* MgFe2Cl8 (C2/m): r2SCAN+U+rVV10 total spin moment 0.00 μB per formula unit
* MnP-type molybdenum monoarsenide: DFT (PBE) total magnetic moment 0.00 μB per formula unit
* MnAu4 (Immm): r2SCAN meta-GGA magnetic moment per formula unit 4.28 μB
* LaCuZrN2 (Pm): r2SCAN meta-GGA magnetic moment 0.00 μB per formula unit
* La3Zn2Ge2 (Immm): r2SCAN meta-GGA net magnetic moment 0.00 μB per formula unit
* BiOS (P21/m): r2SCAN+rVV10 net moment 0.00 μB/formula unit
* SrSc2Pt3 (P4/mmm): r2SCAN meta-GGA total spin moment 0.00 μB per formula unit
* ScTaN2 (R-3m): r2SCAN meta-GGA magnetic moment per formula unit 0.00 μB